Computed values

* Si₂Ge₃ (space group R3m, rhombohedral): DFT-PBEsol volume 21.6 Å3/atom